First-principles data

AlHfF7 (space group P21), temperature: 300 / Boltzmann equation in PET-MAD, on a structure that the potential relaxed and DFT didn't / relative coherence contribution to the lattice thermal conductivity at 300 K (BTE, machine-learned potential) 10 % / fractional four-phonon scattering rate Γ<sub>4</sub>/Γ<sub>tot</sub> of heat-carrying phonons at 300 K from the Boltzmann transport equation (BTE) using an ML interatomic potential 7 % / Λ<sub>50</sub> at 300 K (phonon BTE, MLIP) 18.4 nm
LiP<sub>2</sub> (space group C2/m), temperature: 300 / Boltzmann equation in PET-MAD, on a structure that the potential relaxed and DFT didn't / relative coherence contribution to the lattice thermal conductivity at 300 K (BTE, machine-learned potential) 5 % / fractional four-phonon scattering rate Γ<sub>4</sub>/Γ<sub>tot</sub> of heat-carrying phonons at 300 K from the Boltzmann transport equation (BTE) using an ML interatomic potential 17 % / Λ<sub>50</sub> at 300 K (phonon BTE, MLIP) 19.3 nm
RhZnGa (space group Fdd2), temperature: 300 / Boltzmann equation in PET-MAD, on a structure that the potential relaxed and DFT didn't / relative coherence contribution to the lattice thermal conductivity at 300 K (BTE, machine-learned potential) 7 % / fractional four-phonon scattering rate Γ<sub>4</sub>/Γ<sub>tot</sub> of heat-carrying phonons at 300 K from the Boltzmann transport equation (BTE) using an ML interatomic potential 8 % / Λ<sub>50</sub> at 300 K (phonon BTE, MLIP) 8.9 nm
Rb<sub>2</sub>AgSb (space group Cmcm), temperature: 300 / Boltzmann equation in PET-MAD, on a structure that the potential relaxed and DFT didn't / relative coherence contribution to the lattice thermal conductivity at 300 K (BTE, machine-learned potential) 16 % / fractional four-phonon scattering rate Γ<sub>4</sub>/Γ<sub>tot</sub> of heat-carrying phonons at 300 K from the Boltzmann transport equation (BTE) using an ML interatomic potential 22 % / Λ<sub>50</sub> at 300 K (phonon BTE, MLIP) 9.9 nm